r2SCAN predicts that IrInGa (P-62m) has an ωp of 4.65 eV, an rms Fermi velocity ⟨v_F²⟩^(1/2) of 6.13 ×10⁵ m/s, a product of resistivity and mean free path of 15.0 ×10⁻¹⁶ Ω m², an ωp,min of 4.49 eV, a maximum plasma frequency of 4.73 eV and a ρλ along the most favorable axis of 14.8 ×10⁻¹⁶ Ω m². r2SCAN gives La6ScMg (P4/mmm) an ωp of 2.46 eV, an rms Fermi velocity ⟨v_F²⟩^(1/2) of 2.58 ×10⁵ m/s, a product of resistivity and mean free path of 23.1 ×10⁻¹⁶ Ω m², an ωp,min of 2.40 eV, a maximum plasma frequency of 2.58 eV and a ρλ along the most favorable axis of 21.8 ×10⁻¹⁶ Ω m². r2SCAN gives Ba2Pd12Bi7 (P-3) an ωp of 2.67 eV, an rms Fermi velocity ⟨v_F²⟩^(1/2) of 3.48 ×10⁵ m/s, a product of resistivity and mean free path of 25.8 ×10⁻¹⁶ Ω m², an ωp,min of 2.40 eV, a maximum plasma frequency of 3.14 eV and a ρλ along the most favorable axis of 19.8 ×10⁻¹⁶ Ω m². r2SCAN gives Hf4NbRh3 (Pmmm) an ωp of 4.32 eV, an rms Fermi velocity ⟨v_F²⟩^(1/2) of 4.78 ×10⁵ m/s, a product of resistivity and mean free path of 13.3 ×10⁻¹⁶ Ω m², an ωp,min of 2.98 eV, a maximum plasma frequency of 5.56 eV and a ρλ along the most favorable axis of 7.94 ×10⁻¹⁶ Ω m². r2SCAN predicts that LaPd4As2 (Cmmm) has an ωp of 4.32 eV, an rms Fermi velocity ⟨v_F²⟩^(1/2) of 5.58 ×10⁵ m/s, a product of resistivity and mean free path of 15.8 ×10⁻¹⁶ Ω m², an ωp,min of 4.13 eV, a maximum plasma frequency of 4.47 eV and a ρλ along the most favorable axis of 14.7 ×10⁻¹⁶ Ω m². r2SCAN+rVV10 gives Nb2CTeSe (P3m1) an ωp of 1.86 eV, an rms Fermi velocity ⟨v_F²⟩^(1/2) of 3.56 ×10⁵ m/s, a product of resistivity and mean free path of 56.3 ×10⁻¹⁶ Ω m², an ωp,min of 0.71 eV, a maximum plasma frequency of 2.22 eV and a ρλ along the most favorable axis of 40.3 ×10⁻¹⁶ Ω m². r2SCAN predicts that Y3Au7Al4 (C2/m) has an ωp of 3.64 eV, an rms Fermi velocity ⟨v_F²⟩^(1/2) of 4.75 ×10⁵ m/s, a product of resistivity and mean free path of 19.0 ×10⁻¹⁶ Ω m², an ωp,min of 2.87 eV, a maximum plasma frequency of 4.55 eV and a ρλ along the most favorable axis of 12.4 ×10⁻¹⁶ Ω m². r2SCAN gives Ta4GeP (P4/mcc) an ωp of 3.20 eV, an rms Fermi velocity ⟨v_F²⟩^(1/2) of 3.34 ×10⁵ m/s, a product of resistivity and mean free path of 20.4 ×10⁻¹⁶ Ω m², an ωp,min of 3.06 eV, a maximum plasma frequency of 3.46 eV and a ρλ along the most favorable axis of 18.6 ×10⁻¹⁶ Ω m².